[r2SCAN on a learned potential's paths] chalcopyrite BCuS2, Cu diffusing interstitially, ion charge: 1, path: the easiest that leads in all three directions: activation energy for migration in all three dimensions = 0.10 eV
[r2SCAN on a learned potential's paths] AlFeLa3S7 (No. 173), S diffusion via vacancies, ion charge: -2, path: the easiest that leads in all three directions: activation energy for migration in all three dimensions = 1.18 eV
[r2SCAN on a learned potential's paths] benitoite-type CaKO9P3, K diffusing interstitially, ion charge: 1, path: the easiest that leads in all three directions: activation energy for migration in all three dimensions = 1.44 eV
[r2SCAN on a learned potential's paths] Ba2O3Zn (No. 15), Zn diffusion via vacancies, ion charge: 2, path: the easiest that leads in all three directions: activation energy for migration in all three dimensions = 4.12 eV